DFT results

According to PBEsol+DMFT, In2CoNiSb2 (R3m, no. 160) has a highest long-lived on-site d-electron moment in the paramagnetic (PM) phase of 0.132 μB, a largest instantaneous d-electron local moment of 1.351 μB and a quasiparticle mass renormalization of 1.235.
At the PBEsol+DMFT level, Cu2CrBr6 (R3, no. 146) shows a highest long-lived on-site d-electron moment in the paramagnetic (PM) phase of 3.278 μB and a largest instantaneous d-electron local moment of 3.479 μB.
At the PBEsol+DMFT level, Ta3Fe2 (I4/mmm, no. 139) shows a highest long-lived on-site d-electron moment in the paramagnetic (PM) phase of 1.205 μB, a largest instantaneous d-electron local moment of 2.039 μB and a quasiparticle mass renormalization of 3.070.
According to PBEsol+DMFT, Sr2FeO3Br (P4/nmm) has a highest long-lived on-site d-electron moment in the paramagnetic (PM) phase of 4.655 μB and a largest instantaneous d-electron local moment of 4.687 μB.
According to PBEsol+DMFT, Ti2ZnSn (C2/m, no. 12) has a highest long-lived on-site d-electron moment in the paramagnetic (PM) phase of 0.303 μB, a largest instantaneous d-electron local moment of 1.698 μB and a quasiparticle mass renormalization of 1.339.
At the PBEsol+DMFT level, Sc2FeRu (P4/mmm, no. 123) shows a highest long-lived on-site d-electron moment in the paramagnetic (PM) phase of 1.105 μB, a largest instantaneous d-electron local moment of 1.954 μB and a quasiparticle mass renormalization of 1.885.
At the PBEsol+DMFT level, LaRu (Pm-3m) shows a highest long-lived on-site d-electron moment in the paramagnetic (PM) phase of 0.130 μB, a largest instantaneous d-electron local moment of 1.492 μB and a quasiparticle mass renormalization of 1.186.
At the PBEsol+DMFT level, CrAg5 (Cmmm, no. 65) shows a highest long-lived on-site d-electron moment in the paramagnetic (PM) phase of 4.563 μB and a largest instantaneous d-electron local moment of 4.613 μB.
According to PBEsol+DMFT, Cr2Pt2AgAu3 (Fmmm, no. 69) has a highest long-lived on-site d-electron moment in the paramagnetic (PM) phase of 4.347 μB and a largest instantaneous d-electron local moment of 4.430 μB.
According to PBEsol+DMFT, paramontroseite VO2 (Pnma) has a highest long-lived on-site d-electron moment in the paramagnetic (PM) phase of 0.709 μB and a largest instantaneous d-electron local moment of 1.587 μB.
At the PBEsol+DMFT level, cobalt monoboride (Pnma, no. 62) (-3% isotropic strain within the (010) plane) shows a highest long-lived on-site d-electron moment in the paramagnetic (PM) phase of 0.043 μB, a largest instantaneous d-electron local moment of 1.389 μB and a quasiparticle mass renormalization of 1.259.
According to PBEsol+DMFT, ZrTi4Co (P4/mmm) has a highest long-lived on-site d-electron moment in the paramagnetic (PM) phase of 0.309 μB, a largest instantaneous d-electron local moment of 1.669 μB and a quasiparticle mass renormalization of 1.254.
At the PBEsol+DMFT level, Nb3TeS5 (P31m, no. 157) (lattice fixed to that of Zr3TeS5) shows a highest long-lived on-site d-electron moment in the paramagnetic (PM) phase of 0.300 μB, a largest instantaneous d-electron local moment of 1.702 μB and a quasiparticle mass renormalization of 1.222.
At the PBEsol+DMFT level, BaMnGe (P4/nmm) (at 1 GPa) shows a highest long-lived on-site d-electron moment in the paramagnetic (PM) phase of 2.611 μB and a largest instantaneous d-electron local moment of 3.034 μB.
According to PBEsol+DMFT, a neutral O interstitial in Rh3PtGa2 (P2/m) (24-atom cell) has a highest long-lived on-site d-electron moment in the paramagnetic (PM) phase of 0.114 μB and a largest instantaneous d-electron local moment of 1.256 μB.
According to PBEsol+DMFT, CrFeCoPb (F-43m, no. 216) has a highest long-lived on-site d-electron moment in the paramagnetic (PM) phase of 3.423 μB and a largest instantaneous d-electron local moment of 3.692 μB.
According to PBEsol+DMFT, Y2Co3RuGe4 (P-4m2, no. 115) has a highest long-lived on-site d-electron moment in the paramagnetic (PM) phase of 0.368 μB, a largest instantaneous d-electron local moment of 1.448 μB and a quasiparticle mass renormalization of 1.430.
According to PBEsol+DMFT, Co3CuAl3 (R3m, no. 160) (ε_[0001] = -1.5%, uniaxial) has a highest long-lived on-site d-electron moment in the paramagnetic (PM) phase of 1.016 μB, a largest instantaneous d-electron local moment of 1.664 μB and a quasiparticle mass renormalization of 2.242.
According to PBEsol+DMFT, Ba3RuO5 (Immm) has a highest long-lived on-site d-electron moment in the paramagnetic (PM) phase of 1.341 μB, a largest instantaneous d-electron local moment of 1.887 μB and a quasiparticle mass renormalization of 3.358.
At the PBEsol+DMFT level, NbIr (P4/mmm, no. 123) shows a highest long-lived on-site d-electron moment in the paramagnetic (PM) phase of 0.087 μB, a largest instantaneous d-electron local moment of 1.714 μB and a quasiparticle mass renormalization of 1.072.
According to PBEsol+DMFT, V substituting for Zn in rock-salt ZnO (Fm-3m) (6.25% V) has a highest long-lived on-site d-electron moment in the paramagnetic (PM) phase of 2.939 μB and a largest instantaneous d-electron local moment of 3.014 μB.
According to PBEsol+DMFT, LaMn2GeSi (I4mm, no. 107) (+1.5% isotropic strain within the (001) plane) has a highest long-lived on-site d-electron moment in the paramagnetic (PM) phase of 2.208 μB and a largest instantaneous d-electron local moment of 2.796 μB.
According to PBEsol+DMFT, Ca2Ni3 (P-3m1, no. 164) has a highest long-lived on-site d-electron moment in the paramagnetic (PM) phase of 0.162 μB, a largest instantaneous d-electron local moment of 0.986 μB and a quasiparticle mass renormalization of 1.581.
At the PBEsol+DMFT level, Pd3NiAu2 (P4/mmm) (on the lattice of Pd3NiCu2) shows a highest long-lived on-site d-electron moment in the paramagnetic (PM) phase of 0.722 μB and a largest instantaneous d-electron local moment of 1.059 μB.
According to PBEsol+DMFT, NbPt7 (Fm-3m) has a highest long-lived on-site d-electron moment in the paramagnetic (PM) phase of 0.090 μB, a largest instantaneous d-electron local moment of 1.711 μB and a quasiparticle mass renormalization of 1.012.
At the PBEsol+DMFT level, nickel niobate (P4_2/mnm, no. 136) shows a highest long-lived on-site d-electron moment in the paramagnetic (PM) phase of 1.848 μB and a largest instantaneous d-electron local moment of 1.895 μB.
At the PBEsol+DMFT level, MoCo5(10-10) surface (P-62m, no. 189) (7.5 Å thick film) shows a highest long-lived on-site d-electron moment in the paramagnetic (PM) phase of 1.110 μB, a largest instantaneous d-electron local moment of 1.800 μB and a quasiparticle mass renormalization of 2.531.
At the PBEsol+DMFT level, Pd6NiAg (P4/mmm) (+0.5% uniaxial strain along [001]) shows a highest long-lived on-site d-electron moment in the paramagnetic (PM) phase of 0.862 μB and a largest instantaneous d-electron local moment of 1.049 μB.
At the PBEsol+DMFT level, the Al_Cr defect in Cr2MoVN4 (P-6m2, no. 187) (12.5% Al doping) shows a highest long-lived on-site d-electron moment in the paramagnetic (PM) phase of 2.258 μB and a largest instantaneous d-electron local moment of 2.667 μB.
According to PBEsol+DMFT, Fe3B (I-42m) (-2.4% biaxial strain in the (100) plane) has a highest long-lived on-site d-electron moment in the paramagnetic (PM) phase of 0.930 μB, a largest instantaneous d-electron local moment of 1.965 μB and a quasiparticle mass renormalization of 2.072.
At the PBEsol+DMFT level, ZrVC (P2_1/m, no. 11) shows a highest long-lived on-site d-electron moment in the paramagnetic (PM) phase of 0.317 μB, a largest instantaneous d-electron local moment of 1.818 μB and a quasiparticle mass renormalization of 1.249.
According to PBEsol+DMFT, the Ni_Co defect in Sc3Co2Ga (P4/mmm, no. 123) (1 of 8 replaced) has a highest long-lived on-site d-electron moment in the paramagnetic (PM) phase of 0.351 μB and a largest instantaneous d-electron local moment of 1.447 μB.